Simulation summary

r²SCAN+rVV10 run on LaSrI5 (space group P2_1/m) finished: La quadrupolar coupling constant C_Q (absolute value) = 24.7 MHz, highest ν_NQR(La) = 5.03 MHz
r²SCAN shifted to the HSE06 gap run on CsPO2Cl2 (space group Pnma) finished: long-wavelength index of refraction = 1.64, ion-clamped dielectric constant = 2.68, 589 nm refractive index = 1.65, birefringence in the long-wavelength limit = 0.058, birefringence value (Δn) at λ = 589 nm = 0.063, Abbe no. = 56
DFT-r2SCAN run on HfTiZn17 (space group R3m) finished: total DOS at the Fermi energy calculated with SOC = 0.28 per eV per atom, cohesive energy per atom with spin-orbit coupling (SOC) = 1.98 eV/atom
DFT-r2SCAN run on La2CaS2F4 (space group I4/mmm) finished: m_h (∥ ab) = 0.56 m₀, effective hole mass along the crystallographic c axis = 30 m₀